We ran r2SCAN on PdSn2Y2 (space group C2/m) and found that its Pd–Sn nearest-neighbor distance is 2.65 Å and its Y–Sn nearest-neighbor distance is 3.13 Å.
We ran r2SCAN on Cs2NaFeH6 (space group P-3m1) and found that its Fe–H nearest-neighbor distance is 1.62 Å, its Na–H nearest-neighbor distance is 2.24 Å and its Cs–H nearest-neighbor distance is 3.08 Å.
We ran r2SCAN on Sr2Mg2Pd (space group C2/c) and found that its Mg–Pd nearest-neighbor distance is 2.70 Å and its Sr–Pd nearest-neighbor distance is 3.22 Å.
When GdNi2O4 (space group Fd-3m) is calculated with r2SCAN, the Ni–O nearest-neighbor distance is 2.03 Å and the Gd–O nearest-neighbor distance is 2.15 Å.
When B6CoLu2 (space group Pbam) is calculated with r2SCAN, the shortest B–B bond length is 1.69 Å, the Co–B nearest-neighbor distance is 2.26 Å and the Lu–B nearest-neighbor distance is 2.51 Å.
When AgInLa2 (space group Pmm2) is calculated with r2SCAN, the Ag–In nearest-neighbor distance is 3.27 Å, the La–Ag nearest-neighbor distance is 3.28 Å and the La–In nearest-neighbor distance is 3.33 Å.
We ran r2SCAN on CuEr2KS4 (space group Cmcm) and found that its Cu–S nearest-neighbor distance is 2.32 Å, its Er–S nearest-neighbor distance is 2.68 Å and its K–S nearest-neighbor distance is 3.08 Å.
We ran r2SCAN on In3O7V (space group Cmcm) and found that its V–O nearest-neighbor distance is 1.75 Å and its In–O nearest-neighbor distance is 2.19 Å.